Simulation summary

| compound | space group | theory | L* value | CIELAB a* | yellowness (b*) | chroma (C*_ab) |
|---|---|---|---|---|---|---|
| Ru5Ir | Cm, monoclinic | DFT-r2SCAN | 87 | -2 | -2 | 3 |